HSE predicts that AlGaZn2La (Imm2) has an electronic density of states near the Fermi level (within about 0.2 eV) of 0.219 states/eV per atom.

r2SCAN with HSE06 band edges gives the point defect N_{O} in Bi2CaO4 (C2/c) (site 8f at 0.22 0.18 0.16, in the growth that favours it most) an energy of formation for net charge +1 with the electron chemical potential at the VBM of 2.50 eV, an energy of formation for net charge 0 with the electron chemical potential at the VBM of 3.54 eV and an energy of formation for net charge -1 with the electron chemical potential at the VBM of 5.12 eV.

r2SCAN+rVV10 with HSE06 band edges predicts that a vertical Mo0.5W0.5Se2/MoS2 heterostructure of monolayers has a conduction band offset ΔEc (positive if lower in MoS2) of 0.478 eV.

r2SCAN+rVV10 gives La4Bi3Te (I4/mmm) a heat of formation of -1.47 eV per atom.